First-principles data

| Formula | Space group | Case | Method | Average lattice thermal conductivity at 300 K from the Boltzmann transport equation (machine-learned potential, mass of one element changed) [W m⁻¹ K⁻¹] | MLIP-BTE mean phonon thermal conductivity κ_ph at 300 K with no isotopic disorder and the atomic mass of one element replaced [W m⁻¹ K⁻¹] | Mean frequency-normalised phonon broadening at 300 K from Boltzmann transport using an ML force field with one element's atomic mass artificially changed [%] | Wave-like tunneling fraction of κ_L at 300 K from the Boltzmann transport equation with a machine learning potential and one element's atomic mass altered [%] | Γ_4ph/Γ_total of heat-carrying modes (300 K, MLIP-based BTE, modified mass for one element) [%] | κ-weighted median phonon MFP at 300 K with mass substitution on one element (Boltzmann transport, ML force field) [nm] |
|---|---|---|---|---|---|---|---|---|---|
| CaPtO3 | No. 63 | temperature: 300, mass of: Pt, mass: 58.7 | Boltzmann equation in PET-MAD, on a structure that the potential relaxed and DFT didn't, with Pt's mass set to 58.7 | 27.17 | 27.67 | 0.70 | 1.01 | 6.0 | 30.8 |